DFT results

Crystal & Symmetry & Functional & Result \\
\hline
tetragonal V5Ir4Pd & P4/mmm, tetragonal & r2SCAN meta-GGA & cell volume V 137.7 Å³; number of formula units Z 1 \\
hexagonal Co3Cu & P63/mmc, hexagonal & PET-OMat-S (machine-learned potential) & cell volume V (8 atoms) 88.79 Å³; volume per atom 11.10 Å³ \\